With HSE06 hybrid DFT, we obtain for KTlSe (P21/m) a net magnetic moment per formula unit of 0.00 μB.

Calculations on MnP-type RhSb with r²SCAN+rVV10 yield a net magnetic moment per formula unit of 0.00 μB.

With r²SCAN+U, we obtain for Zn2Co3O8 (P63mc) a net magnetic moment per formula unit of 0.00 μB.

With rSCAN, we obtain for the ruthenium manganese oxide RuMnO<sub>4</sub> (Cmmm, orthorhombic) (remark: doubtful) a net magnetic moment per formula unit of 1.07 μB.

Calculations on Fe3CoMn2 (P4/mmm) with rVV10 (remark: doubtful; another spin order may be lower) yield a net magnetic moment per formula unit of 2.56 μB.

Calculations on double perovskite Sr<sub>2</sub>YRuO<sub>6</sub> with r2SCAN meta-GGA yield a net magnetic moment per formula unit of 0.00 μB.

With r2SCAN meta-GGA, we obtain for intermetallic MnCoBi<sub>3</sub> (Cmmm, orthorhombic) (remark: another spin order may be lower) a net magnetic moment per formula unit of 4.70 μB.

Calculations on Lu<sub>3</sub>BO<sub>6</sub> (P2<sub>1</sub>/c, monoclinic) with r2SCAN meta-GGA yield a net magnetic moment per formula unit of 0.00 μB.

Calculations on MgPd2In (Fm-3m) with DFT (PBEsol) yield a net magnetic moment per formula unit of 0.00 μB.

Calculations on TlMoCl3 (P21/m) with r²SCAN+U+rVV10 yield a net magnetic moment per formula unit of 0.00 μB.

Calculations on CsCl-type MnPt with r²SCAN+rVV10 (remark: not the ground state) yield a net magnetic moment per formula unit of 4.67 μB.

Calculations on the lead nickel oxide PbNi<sub>6</sub>O<sub>7</sub> (P4/nmm, tetragonal) with r²SCAN+U yield a net magnetic moment per formula unit of 0.00 μB.